Computed values

Eu$_{2}$Zn$_{2}$As$_{3}$ in C2/m, no. 12; r²SCAN; band centre from the Fermi level (filled shells, As 4s): -11.45 eV; electrons per atom (filled shells, As 4p): 4.1; band centre from the Fermi level (filled shells, As 4p): -3.25 eV
CaLa$_{2}$Bi$_{3}$ in Immm, no. 71; r²SCAN+rVV10; band centre from the Fermi level (filled shells, Bi 6p): -1.15 eV
Y$_{6}$Si$_{2}$TeS$_{3}$ in C2/m, no. 12; r²SCAN; band centre from the Fermi level (filled shells, Te 5p): -4.17 eV; electrons per atom (filled shells, S 3p): 4.7; band centre from the Fermi level (filled shells, S 3p): -4.91 eV
Sc$_{4}$SiC$_{2}$Sb in P$\bar{6}$m2, no. 187; r²SCAN; band centre from the Fermi level (filled shells, Sb 5s): -9.63 eV; electrons per atom (filled shells, Sb 5p): 3.6; band centre from the Fermi level (filled shells, Sb 5p): -3.18 eV
Cr$_{4}$SnTe$_{8}$ in R$\bar{3}$m, no. 166; r²SCAN+rVV10; band centre from the Fermi level (filled shells, Te 5s): -10.98 eV; electrons per atom (filled shells, Te 5p): 4.4; band centre from the Fermi level (filled shells, Te 5p): -2.50 eV
ScMn$_{2}$CP in Cmcm, no. 63; r²SCAN; band centre from the Fermi level (filled shells, P 3p): -4.98 eV
EuAuAs in P63/mmc; r²SCAN; band centre from the Fermi level (filled shells, As 4s): -11.76 eV; electrons per atom (filled shells, As 4p): 3.9; band centre from the Fermi level (filled shells, As 4p): -3.61 eV